Simulation summary

crystal; functional; remark; Allen-Feldman thermal conductivity at 300 K [W/(m K)]; thermal diffusivity at 300 K [mm²/s]
a-Hf0.48Si0.25Zr0.17Al0.1O1.95; r²SCAN+rVV10; "a learned potential made the glass; this method failed its lab check; its conductivities tend to be low"; 0.724; 0.317
a-La0.6Zr0.4O1.7; r²SCAN+rVV10; "a learned potential made the glass; this method failed its lab check; its conductivities tend to be low"; 0.799; 0.356
amorphous GeTe4; r²SCAN+rVV10; "a learned potential made the glass; this method failed its lab check; its conductivities tend to be low"; 0.124; 0.110
a-Ta0.69Si0.31O2.345; r²SCAN+rVV10; "a learned potential made the glass; this method failed its lab check; its conductivities tend to be low"; 0.646; 0.320
a-Ge13Se62Te25; r²SCAN+rVV10; "a learned potential made the glass; this method failed its lab check; its conductivities tend to be low"; 0.131; 0.106
a-Si0.64Al0.27Ca0.09OxNy (N/(N+O) = 0.23); r²SCAN+rVV10; "a learned potential made the glass; this method failed its lab check; its conductivities tend to be low"; 1.04; 0.522
amorphous Ti74Ta19Ba7 oxide; r²SCAN+rVV10; "a learned potential made the glass; this method failed its lab check; its conductivities tend to be low"; 0.948; 0.379
amorphous Ge38In19Se43; r²SCAN+rVV10; "a learned potential made the glass; this method failed its lab check; its conductivities tend to be low"; 0.218; 0.144
a-Ga28Ge29Se17Te26; r²SCAN+rVV10; "a learned potential made the glass; this method failed its lab check; its conductivities tend to be low"; 0.204; 0.144
a-Ga14Ge27Si13Te46; r²SCAN+rVV10; "a learned potential made the glass; this method failed its lab check; its conductivities tend to be low"; 0.157; 0.121
amorphous Sn78Zn15Ga7 oxide; r²SCAN+rVV10; "a learned potential made the glass; this method failed its lab check; its conductivities tend to be low"; 0.797; 0.321
a-B43C28N29 (ρ = 3.231 g/cm³); r²SCAN+rVV10; "a learned potential made the glass; the glass is under strong stress; this method failed its lab check; its conductivities tend to be low"; 2.36; 0.976
a-Ge49In20Se31; r²SCAN+rVV10; "a learned potential made the glass; this method failed its lab check; its conductivities tend to be low"; 0.244; 0.158
a-Al0.6Si0.4OxNy (N/(N+O) = 0.31); r²SCAN+rVV10; "a learned potential made the glass; this method failed its lab check; its conductivities tend to be low"; 1.31; 0.582
amorphous Ge44Sb20S36; r²SCAN+rVV10; "a learned potential made the glass; this method failed its lab check; its conductivities tend to be low"; 0.210; 0.139
a-C0.78Si0.22 (ρ = 2.014 g/cm³); r²SCAN+rVV10; "a learned potential made the glass; this method failed its lab check; its conductivities tend to be low"; 1.03; 0.641